Simulation summary

## ZnFeSi2O6 (space group C2/c, no. 15)
r2SCAN+U results
effective mass of holes in the c direction: 22 mₑ

## tantalum(110) on cubic carbon(110)
r2SCAN+rVV10 results
shortest nearest-neighbor distance across the interface: 2.06 Å

## pyrochlore La2Hf2O7
DFT (r2SCAN) results
highest polar LO phonon frequency: 646 1/cm

## Cu3Au2Sn (space group C2/m)
PET-OMAD-S (machine-learned potential) results
lowest ω_opt(Γ) (< 0 if imaginary): 72.47 1/cm

## kesterite Cu2MgSnSe4, F-for-Se substitution
r2SCAN with HSE06 band edges results
remark: further charges may be stable
(+/-) transition level above the valence band: 0.69 eV
(+/-) transition level below the conduction band: 0.28 eV

## SrCa5S6 (space group C2/m, no. 12), F-for-S substitution, on the 8j site with fractional coordinates 0.24, 0.33, 0.75
hybrid DFT (HSE06) results
(+/0) donor level above the valence band: 3.38 eV
(+/0) donor level below the conduction band: 0.05 eV

## Y3Sc4Pt4 (space group Immm, no. 71)
DFT (r2SCAN) results
B0: 99 GPa

## Fe2CdSi (space group P4/mmm, no. 123)
WC results
electronic DOS in a window of about ±0.2 eV centered on the Fermi energy: 0.943 states/eV per atom
average electron speed at the Fermi level: 2.904 10⁵ m/s
spin polarization P close to the Fermi level: -50.98 %
maximum atom-resolved spin moment: 1.153 μB